| crystal | space group | theory | remark | result |
|---|---|---|---|---|
| Gd12Ru2Cu3Ag2 | Imm2 | r²SCAN | - | cell volume V 988.8 Å³; number of formula units Z 2; volume per atom 26.02 Å³ |
| trigonal AlGaInP<sub>3</sub> | P3m1, no. 156 | RPBE | - | cell volume V 139.1 Å³; number of atoms in the cell 6 |
| monoclinic Sn<sub>2</sub>GeTeSe<sub>3</sub> | Cm, no. 8 | HISS+SOC | doubtful: it relaxed to a cell whose proportions differ from the given one's by over 8% | cell volume V (Z = 2) 394.8 Å³ |
| hexagonal Ir<sub>3</sub>LaGe<sub>2</sub> | P6/mmm, no. 191 | optB86b-vdW | - | cell volume V (6 atoms) 106.6 Å³ |
| CsKH2Cl4 | I422 | PBEsol | - | cell volume V (16 atoms) 427.1 Å³; volume per atom 26.69 Å³ |
| orthorhombic AlWNb | Cmcm, no. 63 | HSE06 | - | cell volume V 194.2 Å³; number of atoms in the cell 12; volume per atom 16.18 Å³ |
| rhombohedral CaLa | R-3m, no. 166 | SOGGA11 | - | cell volume V (hexagonal axes, Z = 3) 251.9 Å³ |
| monoclinic GaIn<sub>2</sub>Ag<sub>9</sub> | P2/m, no. 10 | PBEsol | - | cell volume V (12 atoms) 207.6 Å³ |
| trigonal indium(III) fluoride | P321, no. 150 | PET-MAD-S 1.6 (machine-learned potential) | - | cell volume V (12 atoms) 211.6 Å³ |
| rhombohedral WBiLi<sub>2</sub>O<sub>6</sub> | R3, no. 146 | r²SCAN | - | cell volume V (hexagonal axes) 338.1 Å³; number of formula units Z 3 |
| orthorhombic CuNiCo | Imm2, no. 44 | PBEsol | - | cell volume V (Z = 2) 64.59 Å³ |
| cubic strontium titanium oxide | Pm-3m, no. 221 | PBE | - | cell volume V 61.08 Å³; number of atoms in the cell 5 |
| monoclinic GaIn<sub>3</sub>N<sub>4</sub> | Pm, no. 6 | PBEsol | - | cell volume V 115.0 Å³; number of formula units Z 1; volume per atom 14.38 Å³ |
| triclinic AlGaInAs<sub>3</sub> | P1, no. 1 | PBEsol | - | cell volume V 588.9 Å³; number of formula units Z 4 |
| monoclinic Au<sub>3</sub>Pd<sub>2</sub>Ba<sub>8</sub> | C2/m, no. 12 | r²SCAN+rVV10 | - | cell volume V 1114 Å³; number of formula units Z 2 |
| Ta2NbAlCN3 | Pmm2 | r²SCAN | - | cell volume V (8 atoms) 82.85 Å³ |
| monoclinic CoMnGeSi | P2<sub>1</sub>, no. 4 | PBEsol | - | cell volume V (8 atoms) 92.94 Å³ |
| ordered Hf<sub>0.5</sub>Zr<sub>0.5</sub>O<sub>2</sub> | P-4m2, no. 115 | vdW-DF2 | - | cell volume V 73.01 Å³; number of atoms in the cell 6 |
| RhCo3 | Pmm2 | PBE | - | cell volume V 47.41 Å³; number of atoms in the cell 4 |
| monoclinic Al<sub>4</sub>SiO<sub>8</sub> | C2/m, no. 12 | r²SCAN | - | cell volume V 247.0 Å³; number of formula units Z 2 |
| cubic Pb<sub>2</sub>Pd<sub>21</sub>P<sub>6</sub> | Fm-3m, no. 225 | OFR2 | - | cell volume V 1752 Å³; number of atoms in the cell 116; volume per atom 15.10 Å³ |
| monoclinic Al<sub>8</sub>Cu<sub>2</sub>Co | C2/m, no. 12 | r²SCAN | - | cell volume V 324.3 Å³; number of formula units Z 2; volume per atom 14.74 Å³ |
| orthorhombic VAsO<sub>4</sub>F | Pnma, no. 62 | r²SCAN+U+rVV10 | - | cell volume V (28 atoms) 351.4 Å³; volume per atom 12.55 Å³ |
| triclinic Nb<sub>3</sub>Sc<sub>6</sub>C<sub>8</sub> | P1, no. 1 | r²SCAN | - | cell volume V (17 atoms) 221.3 Å³ |